Computed values

We ran DFT (r2SCAN) on ScTiCo₄Al₂ in P4/mmm and found that its E_hull is 0.0 meV atom⁻¹, its crystal binding energy relative to isolated atoms is 4.88 eV per atom, its density of states at the Fermi level is 0.24 per eV per atom, its unrenormalized Sommerfeld coefficient γ_0 is 4.48 mJ/(mol K²) and its theoretical density is 6.21 g/cc.

When Rh₅B₂ in C2/c is calculated with DFT (r2SCAN), the E_hull is 36 meV atom⁻¹, the crystal binding energy relative to isolated atoms is 5.89 eV per atom, the density of states at the Fermi level is 0.98 per eV per atom, the unrenormalized Sommerfeld coefficient γ_0 is 16.10 mJ/(mol K²) and the theoretical density is 10.91 g/cc.

We ran DFT (r2SCAN) on Mg₂Pd₉Bi in P4/mmm and found that its E_hull is 11 meV atom⁻¹, its crystal binding energy relative to isolated atoms is 3.95 eV per atom, its density of states at the Fermi level is 0.81 per eV per atom, its unrenormalized Sommerfeld coefficient γ_0 is 22.8 mJ/(mol K²), its theoretical density is 10.6 g/cc and its energy of formation including the spin-orbit interaction is -0.375 eV per atom.

We ran DFT (r2SCAN) on Pd₈In₂S in Immm and found that its E_hull is 49 meV atom⁻¹, its crystal binding energy relative to isolated atoms is 4.10 eV per atom, its density of states at the Fermi level is 0.45 per eV per atom, its unrenormalized Sommerfeld coefficient γ_0 is 11.7 mJ/(mol K²) and its theoretical density is 10.5 g/cc.

We ran DFT (r2SCAN) on Ni₇GaAs₂ in I4/mmm and found that its E_hull is 23 meV atom⁻¹, its crystal binding energy relative to isolated atoms is 4.37 eV per atom, its density of states at the Fermi level is 0.35 per eV per atom, its unrenormalized Sommerfeld coefficient γ_0 is 8.2 mJ/(mol K²) and its theoretical density is 8.50 g/cc.

When Ba₅NiAg in C2/c is calculated with DFT (r2SCAN), the E_hull is 75 meV atom⁻¹, the crystal binding energy relative to isolated atoms is 2.53 eV per atom, the density of states at the Fermi level is 0.81 per eV per atom, the unrenormalized Sommerfeld coefficient γ_0 is 13.30 mJ/(mol K²) and the theoretical density is 4.02 g/cc.

When Fe₃RhIr₃ in P6₃/m is calculated with DFT (r2SCAN), the E_hull is 103 meV atom⁻¹, the crystal binding energy relative to isolated atoms is 5.91 eV per atom, the density of states at the Fermi level is 0.74 per eV per atom, the unrenormalized Sommerfeld coefficient γ_0 is 12.18 mJ/(mol K²), the theoretical density is 14.98 g/cc and the energy of formation including the spin-orbit interaction is -0.085 eV per atom.

We ran r2SCAN+rVV10 on CeTe in Pm-3m and found that its E_hull is 94 meV atom⁻¹, its crystal binding energy relative to isolated atoms is 5.02 eV per atom, its density of states at the Fermi level is 0.70 per eV per atom, its unrenormalized Sommerfeld coefficient γ_0 is 3.30 mJ/(mol K²), its theoretical density is 7.53 g/cc and its energy of formation including the spin-orbit interaction is -1.578 eV per atom. In the lab, CeTe (Fm-3m) shows a formation enthalpy of -336 kJ/mol (calorimetry).

When HfMn₃ in P3m1 is calculated with DFT (r2SCAN), the E_hull is 36 meV atom⁻¹, the crystal binding energy relative to isolated atoms is 4.12 eV per atom, the density of states at the Fermi level is 0.57 per eV per atom, the unrenormalized Sommerfeld coefficient γ_0 is 5.36 mJ/(mol K²), the theoretical density is 9.16 g/cc and the energy of formation including the spin-orbit interaction is -0.111 eV per atom.

When Ca₂MgPd₃Al₄ in P-4m2 is calculated with DFT (r2SCAN), the E_hull is 107 meV atom⁻¹, the crystal binding energy relative to isolated atoms is 3.87 eV per atom, the density of states at the Fermi level is 0.50 per eV per atom, the unrenormalized Sommerfeld coefficient γ_0 is 11.7 mJ/(mol K²) and the theoretical density is 4.50 g/cc.

When Ti2GeSi3 in C2221 is calculated with DFT (r2SCAN), the E_hull is 65 meV atom⁻¹, the crystal binding energy relative to isolated atoms is 5.02 eV per atom, the density of states at the Fermi level is 0.36 per eV per atom, the unrenormalized Sommerfeld coefficient γ_0 is 5.04 mJ/(mol K²) and the theoretical density is 4.84 g/cc.

We ran DFT (r2SCAN) on La₆RuIr in R-3 and found that its E_hull is 58 meV atom⁻¹, its crystal binding energy relative to isolated atoms is 4.98 eV per atom, its density of states at the Fermi level is 0.90 per eV per atom, its unrenormalized Sommerfeld coefficient γ_0 is 16.96 mJ/(mol K²), its theoretical density is 6.63 g/cc and its energy of formation including the spin-orbit interaction is -0.343 eV per atom.

When MnZrTe₄ in P2/m is calculated with r2SCAN+rVV10, the E_hull is 70 meV atom⁻¹, the crystal binding energy relative to isolated atoms is 3.92 eV per atom, the density of states at the Fermi level is 0.46 per eV per atom, the unrenormalized Sommerfeld coefficient γ_0 is 6.48 mJ/(mol K²), the theoretical density is 6.27 g/cc and the energy of formation including the spin-orbit interaction is -0.675 eV per atom.

When Y₃SiS₂ in P-3m1 is calculated with DFT (r2SCAN), the E_hull is 67 meV atom⁻¹, the crystal binding energy relative to isolated atoms is 5.64 eV per atom, the density of states at the Fermi level is 0.29 per eV per atom, the unrenormalized Sommerfeld coefficient γ_0 is 4.14 mJ/(mol K²) and the theoretical density is 4.37 g/cc.

When NaPt₅Ge₂ in Immm is calculated with DFT (r2SCAN), the E_hull is 11 meV atom⁻¹, the crystal binding energy relative to isolated atoms is 5.10 eV per atom, the density of states at the Fermi level is 0.32 per eV per atom, the unrenormalized Sommerfeld coefficient γ_0 is 6.00 mJ/(mol K²), the theoretical density is 13.91 g/cc and the energy of formation including the spin-orbit interaction is -0.413 eV per atom.

When CeTb₂YN₄ in P2/m is calculated with DFT (r2SCAN), the E_hull is 10 meV atom⁻¹, the density of states at the Fermi level is 0.45 per eV per atom, the unrenormalized Sommerfeld coefficient γ_0 is 8.56 mJ/(mol K²), the theoretical density is 8.23 g/cc and the net magnetic moment excluding Tb 4f moments is 0.53 μB per formula unit.